DFT results

InGa3Sb4 (P-43m) was studied in PBE, where its cell volume equals 252.4 Å³, its number of formula units Z equals 1 and its volume per atom equals 31.55 Å³. Sc3TeSe (P63mc) was studied in r2SCAN, where its unit cell volume (10 atoms) equals 238.2 Å³. Within PBEsol, Zr4Cu4Si3Ge (Pm) is found to have a unit cell volume of 183.4 Å³ and a number of formula units Z of 1. FrCuO2 (Cmcm) was studied in r2SCAN, where its volume of the conventional unit cell equals 367.4 Å³ and its number of atoms in the cell equals 16. Fe2TcAl (Fm-3m) was studied in r2SCAN, where its conventional cell volume (16 atoms) equals 206.9 Å³ and its volume per atom equals 12.93 Å³. alpha-GaN was studied in PET-OMat-S+D3(BJ) (machine-learned potential), where its unit-cell volume (Z = 2) equals 46.06 Å³. Mn3Fe2O8 (C2/m) was studied in r2SCAN, where its conventional cell volume (26 atoms) equals 294.8 Å³. Hg2Zn3SSe4 (R3m) was studied in PET-OMAD-S (machine-learned potential), where its unit cell volume (hexagonal axes) equals 724.4 Å³, its number of atoms in the cell equals 30 and its volume per atom equals 24.15 Å³. Within TM, Cd2Pb2PSb3 (C2) is found to have a cell volume V (16 atoms) of 529.5 Å³. Within r2SCAN, Mg2LaTaO6 (C2/m) is found to have a unit cell volume of 268.5 Å³ and a number of formula units Z of 2. Ti2WMo3Re4 (R-3m) was studied in r2SCAN, where its cell volume V (hexagonal axes) equals 456.0 Å³ and its number of formula units Z equals 3. Hg2AsCl (P3m1) was studied in MACE-MPA-0 (machine-learned potential), where its unit cell volume (4 atoms) equals 127.0 Å³.